First-principles data

Calculations on Sb (space group I41/amd) with r²SCAN yield a unit cell volume (4 atoms) of 116.6 Å³.
Calculations on CdIn2GeN4 (space group I-42m, No. 121) with vdW-DF2 yield a unit cell volume (16 atoms) of 252.7 Å³.
With r2SCAN+rVV10, we obtain for Bi2Ga2STe5 (space group R3m) a volume of the unit cell (hexagonal axes) of 888.4 Å³, a number of formula units Z of 3 and a volume per atom of 29.61 Å³.
Calculations on CaGaAlSe2S2 (space group P21, No. 4) with HSE yield a unit cell volume of 345.0 Å³ and a number of atoms in the cell of 14.
Calculations on CdSnN2 (space group I-42d, No. 122) with r²SCAN yield a unit cell volume (16 atoms) of 249.6 Å³.
Calculations on Pb2Cd2S3Te (space group Pm, No. 6) with SevenNet-0 (machine-learned potential) yield a unit cell volume of 253.0 Å³ and a number of formula units Z of 1.
With GGA-PBE, we obtain for zinc blende SnGe a unit cell volume of 244.5 Å³ and a number of formula units Z of 4.
Calculations on Mg3Co2Fe2O8 (space group C2/m, No. 12) with r2SCAN+U yield a unit cell volume (Z = 2) of 293.7 Å³.